BaIn$_{2}$La$_{2}$S$_{7}$ in Pbam, No. 55
functional: revPBE+D3
volume of the unit cell: 570.2 Å³
number of atoms in the cell: 24

LaLu$_{2}$O$_{6}$Sc in P3m1, No. 156
functional: WC
unit cell volume: 130.2 Å³
number of formula units Z: 1
volume per atom: 13.02 Å³

GeRu$_{3}$ in Pm$\bar{3}$m, No. 221
functional: rVV10
remark: doubtful
unit cell volume (4 atoms): 58.16 Å³

CSiSn$_{2}$ in P$\bar{4}$m2, No. 115
functional: GGA-PBEsol
volume of the conventional unit cell (4 atoms): 84.35 Å³

NaIn2 in Imma
functional: r²SCAN
volume of the unit cell: 326.8 Å³
number of formula units Z: 4

Be$_{4}$Cd$_{3}$P$_{16}$Sn$_{8}$W in I$\bar{4}$, No. 82
functional: r²SCAN
cell volume: 1430 Å³
number of formula units Z: 2

Se$_{3}$Sn$_{4}$Te in Pm$\bar{3}$m, No. 221
functional: GGA-PBE
unit cell volume: 232.6 Å³
number of formula units Z: 1

AgInMnS$_{3}$ in P1, No. 1
functional: HSE
volume of the unit cell (Z = 1): 143.7 Å³
volume per atom: 23.96 Å³

Al$_{2}$As$_{2}$InSb in Cm, No. 8
functional: GGA-PBEsol
volume of the unit cell: 317.5 Å³
number of formula units Z: 2

InGaAlAs3 in Cm
functional: GGA-PBEsol
volume of the unit cell: 293.5 Å³
number of formula units Z: 2

Al$_{2}$HfN$_{2}$ in R$\bar{3}$m, No. 166
functional: r²SCAN+D3(BJ)
cell volume V (hexagonal axes, Z = 3): 168.4 Å³

C$_{3}$Hf$_{2}$NTa$_{2}$ in Pmmm, No. 47
functional: GGA-PBEsol
cell volume V (Z = 1): 91.29 Å³
volume per atom: 11.41 Å³

GaSb$_{3}$Se$_{4}$Te$_{2}$ in R3m, No. 160
functional: rVV10
unit-cell volume (hexagonal axes): 857.1 Å³
number of atoms in the cell: 30

BInN$_{2}$ in P$\bar{6}$2m, No. 189
functional: LDA
unit cell volume: 141.3 Å³
number of formula units Z: 3
volume per atom: 11.77 Å³

BiBr2Cl in Imma
functional: GGA-PBE
conventional cell volume: 814.1 Å³
number of atoms in the cell: 16

Au$_{3}$Cu$_{3}$Sn$_{2}$ in P$\bar{6}$m2, No. 187
functional: MACE-MPA-0 (machine-learned potential)
conventional cell volume (8 atoms): 140.3 Å³

GaLaZn in C2/m, No. 12
functional: r²SCAN
cell volume V (12 atoms): 270.1 Å³
volume per atom: 22.51 Å³

RbCmCl$_{4}$ in P$\bar{1}$, No. 2
functional: r²SCAN+rVV10
unit cell volume (12 atoms): 347.2 Å³

Li$_{2}$S$_{4}$SiZn in I$\bar{4}$, No. 82
functional: HSE
unit cell volume (Z = 2): 311.4 Å³
volume per atom: 19.46 Å³

GaAlBi2 intermetallic in P-4m2
functional: RPBE
volume of the conventional unit cell: 137.7 Å³
number of formula units Z: 1

GaBNP in P3m1
functional: GGA-PBE
unit-cell volume: 48.10 Å³
number of atoms in the cell: 4
volume per atom: 12.03 Å³

ScCoGe in P-62m
functional: r²SCAN
unit cell volume (Z = 3): 140.5 Å³

TaNbN2 in C2
functional: PET-OMAD-S (machine-learned potential)
cell volume: 256.1 Å³
number of formula units Z: 6

MgPb$_{2}$Te$_{4}$Zn in Pmm2, No. 25
functional: PET-OMAD-S (machine-learned potential)
volume of the conventional unit cell: 301.2 Å³
number of formula units Z: 1

In$_{4}$P$_{3}$Sb in R3m, No. 160
functional: optPBE-vdW
volume of the unit cell (hexagonal axes): 700.0 Å³
number of formula units Z: 3

MgNi$_{4}$Y in F$\bar{4}$3m, No. 216
functional: PET-OMat-S (machine-learned potential)
unit cell volume: 340.6 Å³
number of atoms in the cell: 24

Sr2Ca2Pb2P2BiSb in Cm
functional: r²SCAN
unit-cell volume: 653.8 Å³
number of formula units Z: 2

K$_{3}$Mn$_{2}$PaSe$_{6}$ in C2/m, No. 12
functional: r²SCAN+rVV10
unit cell volume (24 atoms): 635.5 Å³
volume per atom: 26.48 Å³

TiMoGe2Si2 in F222
functional: SevenNet-0 (machine-learned potential)
unit cell volume: 359.0 Å³
number of atoms in the cell: 24

zinc-blende AlP in F$\bar{4}$3m, No. 216
functional: PET-OMat-S+D3(BJ) (machine-learned potential)
conventional cell volume (Z = 4): 162.1 Å³

Al$_{2}$AuCuSe$_{4}$ in I$\bar{4}$, No. 82
functional: rev-vdW-DF2
unit cell volume: 374.7 Å³
number of atoms in the cell: 16
volume per atom: 23.42 Å³

Ge$_{2}$PbSi in P$\bar{4}$m2, No. 115
functional: r²SCAN
volume of the conventional unit cell: 103.9 Å³
number of atoms in the cell: 4